formula; space group; system; method; result
lanthanum zinc rhodium germanide (LaZnRhGe₂); I-4m2; neutral vacant Rh site (Va_Rh), 25-atom cell, from the pure elements; PBEsol; formation energy E_f 1.33 eV
Ru-Al compound RuAl₂; I4/mmm; at 600 K; r2SCAN; "frequency ω at which the normalized cumulative κL reaches 50% 137 cm-1; frequency ω at which the normalized cumulative κL reaches 90% 306 cm-1"
orthorhombic silicon disulfide; -; -; HSE06; "high-frequency dielectric constant 3.84; n 1.96; birefringence 0.350; sub-bandgap reflectance 0.105; electronic polarizability 8.48 Å³ per formula unit"
molybdenum hexafluoride; Im-3m; at 6 GPa; G0W0+BSE; "exciton binding energy (lowest direct state) 4.097 eV; lowest bright exciton energy 4.520 eV; n at 589 nm including e–h interaction 1.564"
C12H15ClO3; P21; -; r²SCAN+rVV10; "average Bader charge of C 0.23 e; average Bader charge of H 0.08 e; average Bader charge of O -1.23 e; average Bader charge of Cl -0.24 e"
Ti-Ta compound TiTa; P4/mmm; -; r2SCAN; "density of states at the Fermi level with spin-orbit coupling 1.40 per eV per atom; spin-orbit-corrected cohesive energy E_coh 6.01 eV/atom"
V₄Ga₂CN; P-3m1; -; PBEsol; resistivity ρ at 300 K 21.6 μΩ cm
hexagonal Zr₅Ge₃ (10-10) on top of cubic ScPtSb (110); -; -; r²SCAN+rVV10; "d_min (film–substrate) 2.74 Å; interface dipole Δ -0.221 eV"
strontium zinc platinum oxide (Sr₃ZnPtO₆); R-3c; Zn antisite on the Sr site (Zn_Sr); HSE06; "E(+1/0) - E_VBM 0.33 eV; E_CBM - E(+1/0) 4.06 eV"
ScVF6; Fm-3m; -; vdW-DF-cx; average volume per atom 15.3 A^3/atom
kieserite-type MgSeO₄·H₂O; C2/c; at 300 K; r2SCAN; frequency ω at which the normalized cumulative κL reaches 50% 64 cm-1
thiospinel CoRh₂S₄; -; -; r2SCAN; B0 106 GPa